Calculated properties

compound, symmetry, system, method, remark, result
YCrS3, Pnma, -, r2SCAN, -, CBM effective mass 0.55 mₑ
PbSb2Te4, R-3m, holes, HSE06+SOC, -, thermoelectric power (TEP) at 900 K with doping of 1e+18 per cubic centimetre 19 μV/K; thermoelectric power (TEP) at 900 K with doping of 1e+19 per cubic centimetre 163 μV/K; thermoelectric power (TEP) at 900 K with doping of 1e+20 per cubic centimetre 220 μV/K; thermoelectric power (TEP) at 900 K with doping of 1e+21 per cubic centimetre 97 μV/K
I-42d ZnGeAs2 (110) deposited on I-42d CdSiAs2 (110), -, -, r²SCAN+rVV10 with HSE06 band edges, not checked against measurements, valence band step from CdSiAs2 to ZnGeAs2 0.32 eV; conduction band step from CdSiAs2 to ZnGeAs2 -0.12 eV
CaCoF5, C2/m, -, r²SCAN+U shifted to the HSE06 gap, -, static refractive index n(0) 1.50; ε_inf 2.24; index of refraction at 589 nm 1.52; Δn(λ → ∞) 0.092; Δn(589 nm) 0.103; Abbe no. 34
SbO2(OH)·H2O, P21, -, r²SCAN+rVV10, -, volume 8 Å³/atom
CdCN2, R-3m, -, phonons at Γ and the response to a field (r²SCAN), -, "relative permittivity εr (static, AMSET input) 11.1; polar phonon effective energy ħω_eff 42 meV"
V4O3F9, P1, -, r²SCAN+SOC, -, MAE/V 0.029 MJ/m³; magnetocrystalline energy 0.0092 meV per magnetic atom; magnetic polarization J (spin only) 0.29 T
SnSiGe2, Pmm2, -, r2SCAN, -, "G_VRH 46.50 GPa; Hill-averaged Young's modulus 113.0 GPa; Poisson's ratio (Voigt–Reuss–Hill average) 0.215; theoretical Vickers hardness (Hv, empirical model) 7.021 GPa; aggregate compressional wave velocity VP 5.132 km s⁻¹; S-wave velocity of the polycrystalline material 3.092 km s⁻¹"
BaPb2I6, R-3m, -, optB88-vdW, -, ΔHf -1.5 eV atom⁻¹
Hf2FeSb, P21/m, -, r2SCAN, -, mean Bader atomic volume of hafnium 15.8 Å³; mean Bader atomic volume of iron 19.2 Å³; mean Bader atomic volume of antimony 28.0 Å³
"a-Al-Mg-O-N (cation ratio Al:Mg = 54:46, N/(N+O) = 0.29)", -, -, r2SCAN, a learned potential made the glass, DC dielectric constant 9.516
ZrGa2, Cmmm, -, r2SCAN, -, EPC constant λ 0.31; percentage of the electron-phonon coupling constant λ from the three lowest branches 24 %; Tc 0.00 K; anisotropic superconducting transition temperature 0.00 K; phonon-enhanced Sommerfeld coefficient 2.8 mJ/(K² mol of formula units); DOS at EF summed over both spin channels 0.30 per eV per atom
a-Si-O-N (N/(N+O) = 0.14), -, -, r²SCAN+rVV10, a learned potential made the glass; the cells have voids, high-frequency relative permittivity (ε∞) 2.36; relative permittivity εr (static) 4.30
Ag2HgBr2I2, P1, +1.5% biaxial strain in the (010) plane, r2SCAN, -, strain-induced change in total energy 0.646 meV per atom; average in-plane stress (σxx + σyy)/2 (tensile > 0) 0.197 GPa
LaPt2Al4, Pnma, -, r2SCAN, "metallic, and in good metals electrons carry most of the heat", B/G 2.27; longitudinal sound velocity 4.77 km s⁻¹; transverse sound velocity 2.51 km s⁻¹; vm 2.81 km s⁻¹; ΘD 315 K; glass limit of κ_lat 0.77 W/m·K
Zr6PtBi2, P-62m, -, r2SCAN, "metallic, and in good metals electrons carry most of the heat", B/G 1.99; longitudinal sound velocity 4.55 km s⁻¹; transverse sound velocity 2.50 km s⁻¹; vm 2.79 km s⁻¹; ΘD 293 K; glass limit of κ_lat 0.66 W/m·K
Sc4Ni3Pt2, C2/m, -, r2SCAN, -, volume 16 Å³/atom
GeIrS3, P21/m, -, r²SCAN+rVV10, -, plasma frequency ωp 1.85 eV; root-mean-square Fermi velocity 3.13 ×10⁵ m/s; ρ·λ 47.5 ×10⁻¹⁶ Ω m²; minimum unscreened plasma frequency 1.50 eV; largest principal value of ωp 2.24 eV; ρλ product along the best axis 33.7 ×10⁻¹⁶ Ω m²
BaSc2O4, C2/c, -, r2SCAN, -, hull distance 0.0 meV per atom; cohesion energy 6.67 eV atom⁻¹; theoretical density 4.94 g/cc
"a-Al-Hf-Sr-O-N (cation ratio Al:Hf:Sr = 77:17:6, N/(N+O) = 0.07)", -, -, r²SCAN+rVV10, a learned potential made the glass, mass per unit volume 4.58 g/cc
Li4Ba2SrAs4, Immm, -, r2SCAN, -, hull distance 2 meV per atom; cohesion energy 3.27 eV atom⁻¹; theoretical density 4.49 g/cc
SO2ClF, Pca21, -, r²SCAN+rVV10, -, average S Bader charge 3.48 e; average Cl Bader charge -0.14 e; average O Bader charge -1.32 e; average F Bader charge -0.71 e
KFeS2, C2/c, -, r2SCAN, -, elastic stiffness constant C46 -1.7 GPa
BiGaCl, P-1, -, HSE06, -, computed band gap in the presence of spin-orbit coupling 0.94 eV
Ag2GeS3, Cmc21, -, r2SCAN, -, max. longitudinal piezo coefficient e 0.22 C m⁻²; maximum longitudinal piezoelectric strain coefficient 6.1 pC/N; largest shear component of the piezoelectric strain tensor 14.1 pC/N; absolute value of the hydrostatic piezoelectric charge coefficient 2.3 pC/N; max. longitudinal piezo voltage constant g 65.3 mV m/N; highest thickness coupling coefficient k_t² 0.7 %
Zn3Al, Pm-3m, -, HSE06, -, computed energy gap 0.0 eV
CaAlSiO4F, C2/c, holes, HSE06+SOC, -, thermoelectric power (TEP) at 900 K with doping of 1e+18 per cubic centimetre 834 μV/K; thermoelectric power (TEP) at 900 K with doping of 1e+19 per cubic centimetre 636 μV/K; thermoelectric power (TEP) at 900 K with doping of 1e+20 per cubic centimetre 438 μV/K; thermoelectric power (TEP) at 900 K with doping of 1e+21 per cubic centimetre 246 μV/K
RhSbP, P21/c, -, r²SCAN+SOC, -, spin splitting of the valence band 0.00 meV; spin-splitting coefficient αVB 0.00 eV Å; conduction-band spin splitting 0.00 meV; spin-splitting strength α in the conduction band 0.00 eV Å
US2Br2, C2/m, -, r²SCAN+rVV10, -, computed smallest valence-to-conduction band separation at the same k-point 1.02 eV; computed band gap in the presence of spin-orbit coupling 0.90 eV
InGaAl2P4, P-4m2, "neutral In vacancy, 32-atom cell", HISS, "doubtful: the moment doesn't fit the electron count, so bands are partly filled on this k-mesh", computed maximum gap around the Fermi energy 0.455 eV; computed occupied-unoccupied gap 0.000 eV; total spin moment per cell 2 Bohr magnetons; largest single-site spin moment (m_max) 0.454 Bohr magnetons
Ta3MoS8, Cm, -, r²SCAN+rVV10, -, ΔHf -1.1 eV atom⁻¹
Pd5ZnSe, P4/mmm, "(101) surface plane, top layer half a plane of Pd, then Pd and Pd", r2SCAN, -, isotropic surface stress f (tensile positive) 0.8 N/m